Task: estimate the WC result for Hf4N (Pm-3m).
Answer: volume of the conventional unit cell 89.08 Å³ and number of formula units Z 1

Task: estimate the r2SCAN+U result for FeGa7Mo8O32 (Fmm2).
Answer: cell volume V 2045 Å³ and number of atoms in the cell 192

Task: estimate the DFT-PBEsol result for Fe7Al2 (P-3m1).
Answer: cell volume V 102.1 Å³ and number of formula units Z 1

Q: What does vdW-DF2 give for Ti2NbZn (I4/mmm)?
A: The unit cell volume is 139.4 Å³ and the number of formula units Z is 2.

Task: estimate the DFT-r2SCAN result for KAgO2 (Cmcm).
Answer: unit-cell volume (16 atoms) 299.0 Å³

Q: What does PET-OMAD-S+D3(BJ) (machine-learned potential) give for Hg3SeTe2 (I-4m2)?
A: The volume of the conventional unit cell is 377.7 Å³, the number of formula units Z is 2 and the volume per atom is 31.47 Å³.

Q: What does DFT-PBEsol give for fcc Cu?
A: The unit cell volume (4 atoms) is 44.88 Å³ and the volume per atom is 11.22 Å³.

Task: estimate the HSE03 result for Ni3Al (Cmmm).
Answer: conventional cell volume 88.34 Å³, number of formula units Z 2 and volume per atom 11.04 Å³

Q: What does DFT-PBEsol give for Sn2Ge3 (Imm2)?
A: The conventional cell volume (20 atoms) is 549.4 Å³ and the volume per atom is 27.47 Å³.

Task: estimate the DFT-r2SCAN result for Ti4N5 (I4/m).
Answer: cell volume V (Z = 2) 183.1 Å³

Task: estimate the DFT-r2SCAN result for Y4AgGa3 (P63/mmc).
Answer: unit-cell volume (16 atoms) 407.7 Å³

Q: What does DFT-r2SCAN give for Ga4AlP5 (Imm2)?
A: The cell volume (20 atoms) is 406.4 Å³ and the volume per atom is 20.32 Å³.

Task: estimate the EAM (force field) result for Ni2Cu3 (Immm).
Answer: unit cell volume (10 atoms) 116.4 Å³

Q: What does DFT-PBEsol give for Ca3SiS (Imma)?
A: The cell volume (20 atoms) is 548.3 Å³ and the volume per atom is 27.42 Å³.

Task: estimate the DFT-PBE result for Tl2GeCl3I3 (R3m).
Answer: conventional cell volume (hexagonal axes, Z = 3) 993.4 Å³

Q: What does DFT-r2SCAN give for RhGaGe (P21/m)?
A: The unit-cell volume (Z = 2) is 100.8 Å³ and the volume per atom is 16.80 Å³.

Q: What does DFT-r2SCAN give for Ag6CrCl12 (R-3)?
A: The conventional cell volume (hexagonal axes) is 1332 Å³ and the number of atoms in the cell is 57.

Q: What does DFT-r2SCAN give for Ba2SeO5 (Pnma)?
A: The unit cell volume is 499.5 Å³ and the number of formula units Z is 4.

Q: What does DFT-PBEsol give for zinc-blende InP (F-43m)?
A: The cell volume V is 203.2 Å³ and the number of atoms in the cell is 8.

Q: What does TPSS give for Ir5Ni (P-6m2)?
A: The unit-cell volume (Z = 1) is 83.09 Å³.

Task: estimate the DFT-HSE06 result for Nb2Mo2WAl (Cm).
Answer: volume of the conventional unit cell 195.3 Å³, number of atoms in the cell 12 and volume per atom 16.28 Å³

Q: What does SevenNet-l3i5 (machine-learned potential) give for Fe8Sb3As (I4mm)?
A: The conventional cell volume is 364.7 Å³ and the number of atoms in the cell is 24.

Q: What does r2SCAN+SOC give for Sc3SeS2 (Immm)?
A: The unit cell volume (Z = 2) is 222.8 Å³ and the volume per atom is 18.57 Å³.

Q: What does DFT-r2SCAN give for Mn6In2N (P4/mmm)?
A: The unit cell volume (9 atoms) is 133.8 Å³ and the volume per atom is 14.87 Å³.

Task: estimate the DFT-PBE result for K3LiCr2O8 (P-3m1).
Answer: volume of the unit cell 217.9 Å³ and number of atoms in the cell 14

Task: estimate the DFT-r2SCAN result for Hf6Pd7Ga16 (Fm-3m).
Answer: volume of the conventional unit cell (116 atoms) 1884 Å³

Task: estimate the r2SCAN+rVV10 result for Sb2B9N9 (P321).
Answer: cell volume V 246.8 Å³, number of formula units Z 1 and volume per atom 12.34 Å³

Q: What does DFT-r2SCAN give for NaTaN2 (Fd-3m)?
A: The cell volume V (Z = 16) is 730.2 Å³.

Q: What does r2SCAN+rVV10 give for RbCu2ThCl8 (P-1)?
A: The unit cell volume is 331.6 Å³ and the number of formula units Z is 1.

Q: What does optB86b-vdW give for Heusler Pd2TiIn?
A: The volume of the conventional unit cell (16 atoms) is 262.2 Å³.

Q: What does DFT-r2SCAN give for Ba2TaO5 (P1)?
A: The volume of the unit cell is 261.0 Å³, the number of formula units Z is 2 and the volume per atom is 16.31 Å³.

Task: estimate the rev-vdW-DF2 result for WV2S2Se4 (P3m1).
Answer: unit cell volume (9 atoms) 178.6 Å³